DFT results

## Cd2SeI2 in R-3m
r²SCAN+rVV10 with independent particles and r²SCAN+rVV10's gap, at long wavelengths results
zero-frequency birefringence at the independent-particle level: 0.048
long-wavelength refractive index (IPA): 2.63

## SnTiBa2O6 in Fm-3m, no. 225
r²SCAN with independent particles and G0W0's gap, at long wavelengths results
zero-frequency birefringence at the independent-particle level: 0.000
long-wavelength refractive index (IPA): 2.08

## NaLiSi2C4 in P3m1
r²SCAN+rVV10 with independent particles and HSE06's gap, at long wavelengths results
zero-frequency birefringence at the independent-particle level: 0.145
long-wavelength refractive index (IPA): 2.28

## Sn2Hg3Rb2F12 in R-3, no. 148
r²SCAN+rVV10 with independent particles and HSE06's gap, at long wavelengths results
zero-frequency birefringence at the independent-particle level: 0.412
long-wavelength refractive index (IPA): 1.80

## GaBr2 in Pnna, no. 52
r²SCAN+rVV10 with independent particles and HSE06's gap, at long wavelengths results
zero-frequency birefringence at the independent-particle level: 0.040
long-wavelength refractive index (IPA): 2.03

## o-SiP2 in Pnma, no. 62
r²SCAN with independent particles and HSE06's gap, at long wavelengths results
zero-frequency birefringence at the independent-particle level: 0.314
long-wavelength refractive index (IPA): 2.88

## AuPO4 in C2/c, no. 15
r²SCAN+rVV10 with independent particles and HSE06's gap, at long wavelengths results
zero-frequency birefringence at the independent-particle level: 0.283
long-wavelength refractive index (IPA): 1.96

## Cd3Zn2P2O8 in P21/c, no. 14
r²SCAN+rVV10 with independent particles and HSE06's gap, at long wavelengths results
zero-frequency birefringence at the independent-particle level: 0.463
long-wavelength refractive index (IPA): 2.15

## BiSBr in Pnma, no. 62
r²SCAN+rVV10 with independent particles and r²SCAN+rVV10's gap, at long wavelengths results
zero-frequency birefringence at the independent-particle level: 0.155
long-wavelength refractive index (IPA): 2.96